HLE17 predicts that VO2 (I4_1/amd, no. 141) (remark: another spin order may be lower) has a total spin moment of 1.00 μB per formula unit.
r²SCAN+rVV10 gives ZrP2S6 (P4_2/m, no. 84) a total spin moment of 0.00 μB per formula unit.
r2SCAN predicts that TiPtCo2 (P2_1/m, no. 11) (remark: another spin order may be lower) has a total spin moment of 2.70 μB per formula unit.
r²SCAN+U gives Fr2RbVF6 (R-3m, no. 166) a total spin moment of 2.0 μB per formula unit.
r2SCAN gives LaRh3B2 (P6/mmm, no. 191) a total spin moment of 0.00 μB per formula unit.
r2SCAN gives Ho5Re2O12 (C2/m) (remark: 4f moments left out; the magnetic order is undecided) a total spin moment of 1.00 μB per formula unit.
r²SCAN+rVV10 gives Ir2Ga3 (P-3m1) a total spin moment of 0.00 μB per formula unit.
r2SCAN predicts that CoRh (Pmma) has a total spin moment of 2.93 μB per formula unit.
r²SCAN+rVV10 predicts that Cs2Sb2(O2)F10 (P2/m, no. 10) has a total spin moment of 0.00 μB per formula unit.
r2SCAN gives Mn3Co2RuAs3 (Amm2, no. 38) a total spin moment of 12.6 μB per formula unit.
r²SCAN+U+rVV10 gives Fe2PdCl8 (C2/m, no. 12) a total spin moment of 0.00 μB per formula unit.
r2SCAN gives SiO2 (Ama2, no. 40) a total spin moment of 0.00 μB per formula unit.